Task: estimate the r²SCAN + spin-orbit coupling result for holes in Cu2GaAlS4 (I-42m).
Answer: highest power factor over relaxation time (with a coefficient of at least 100 microvolt per K, 300 K) 10 ×10¹⁰ W/(m K² s)

Task: estimate the r²SCAN + spin-orbit coupling result for electrons in Hf2ZrPt4Sb4 (I-42m) (remark: The undoped crystal's own electrons and holes change the coefficient by 10 μV/K or more up to 10¹⁸ per cm³ at 900 K, and the second set's often at heavier doping and lower temperature too. Those values hang on the gap, and on giving electrons and holes the same relaxation time. HSE06 gives these bands a gap of 1.33 eV).
Answer: highest power factor over relaxation time (300 K) 17 ×10¹⁰ W/(m K² s), highest power factor over relaxation time (600 K) 46 ×10¹⁰ W/(m K² s) and highest power factor over relaxation time (900 K) 69 ×10¹⁰ W/(m K² s)

Q: What does r²SCAN + spin-orbit coupling give for hole transport in Sr2Ca3Sb4 (P2_1/c) (remark: The undoped crystal's own electrons and holes change the coefficient by 10 μV/K or more up to 10¹⁸ per cm³ at 300 K, up to 10²⁰ at 600 K and up to 10²⁰ at 900 K, and the second set's often at heavier doping and lower temperature too. Those values, of which some even have their sign reversed, hang on the gap, and on giving electrons and holes the same relaxation time. r2SCAN usually makes a gap too narrow. HSE06 gives these bands a gap of 0.52 eV)?
A: The highest power factor over relaxation time (with a coefficient of at least 100 microvolt per K, 300 K) is 8.6 ×10¹⁰ W/(m K² s).

Q: What does r²SCAN + spin-orbit coupling give for conduction-band electrons in LiBeN (P2_1/c)?
A: The highest power factor over relaxation time (300 K) is 3.4 ×10¹⁰ W/(m K² s), the highest power factor over relaxation time (600 K) is 9.6 ×10¹⁰ W/(m K² s) and the highest power factor over relaxation time (900 K) is 19 ×10¹⁰ W/(m K² s).

Q: What does r²SCAN + spin-orbit coupling give for electrons in BaAg2SiSe2S2 (C2)?
A: The highest power factor over relaxation time (300 K) is 2.8 ×10¹⁰ W/(m K² s), the highest power factor over relaxation time (600 K) is 9.5 ×10¹⁰ W/(m K² s) and the highest power factor over relaxation time (900 K) is 18 ×10¹⁰ W/(m K² s).

Task: estimate the HSE06 + spin-orbit coupling result for electrons in SrAg2GeS4 (I222).
Answer: highest power factor over relaxation time (with a coefficient of at least 100 microvolt per K, 300 K) 2.2 ×10¹⁰ W/(m K² s), highest power factor over relaxation time (with a coefficient of at least 100 microvolt per K, 600 K) 8.9 ×10¹⁰ W/(m K² s) and highest power factor over relaxation time (with a coefficient of at least 100 microvolt per K, 900 K) 25 ×10¹⁰ W/(m K² s)

Q: What does HSE06 + spin-orbit coupling give for electrons in SrS3 (Aea2)?
A: The highest power factor over relaxation time (300 K) is 11 ×10¹⁰ W/(m K² s), the highest power factor over relaxation time (600 K) is 27 ×10¹⁰ W/(m K² s) and the highest power factor over relaxation time (900 K) is 40 ×10¹⁰ W/(m K² s).

Q: What does r²SCAN + spin-orbit coupling give for hole transport in strontium metavanadate (SrV2O6) (C222) (remark: The holes are so heavy that they may hop rather than move in bands, which the calculation assumes)?
A: The highest power factor over relaxation time (300 K) is 5.6 ×10¹⁰ W/(m K² s), the highest power factor over relaxation time (600 K) is 6.3 ×10¹⁰ W/(m K² s) and the highest power factor over relaxation time (900 K) is 6.0 ×10¹⁰ W/(m K² s).

Q: What does r²SCAN + spin-orbit coupling give for hole transport in Ba2ZnSc(BO3)3 (P-1) (remark: The holes are so heavy that they may hop rather than move in bands, which the calculation assumes)?
A: The highest power factor over relaxation time (300 K) is 4.3 ×10¹⁰ W/(m K² s), the highest power factor over relaxation time (600 K) is 5.0 ×10¹⁰ W/(m K² s) and the highest power factor over relaxation time (900 K) is 5.2 ×10¹⁰ W/(m K² s).

Task: estimate the r²SCAN + spin-orbit coupling result for conduction-band electrons in Ga4AsP3 (P-43m).
Answer: highest power factor over relaxation time (with a coefficient of at least 100 microvolt per K, 300 K) 2.3 ×10¹⁰ W/(m K² s)

Q: What does HSE06 + spin-orbit coupling give for conduction-band electrons in pyrite-type zinc diselenide?
A: The highest power factor over relaxation time (300 K) is 21 ×10¹⁰ W/(m K² s), the highest power factor over relaxation time (600 K) is 50 ×10¹⁰ W/(m K² s) and the highest power factor over relaxation time (900 K) is 72 ×10¹⁰ W/(m K² s).

Q: What does r²SCAN + spin-orbit coupling give for electrons in Ba3SrY2Sb2O12 (R3)?
A: The highest power factor over relaxation time (with a coefficient of at least 100 microvolt per K, 300 K) is 3.2 ×10¹⁰ W/(m K² s).